Calculated properties

Q: What does r²SCAN give for In<sub>4</sub>MgSr (space group Immm, #71)?
A: The Sr 4d partial density of states at the Fermi level per eV per Sr atom is 0.42, the In 5s partial density of states at the Fermi level per eV per In atom is 0.051 and the In 5p partial density of states at the Fermi level per eV per In atom is 0.32.

Task: estimate the r2SCAN+U result for CoCu<sub>2</sub>Mn<sub>3</sub>O<sub>24</sub>P<sub>6</sub> (space group P1, #1).
Answer: saturation magnetization 0.056 T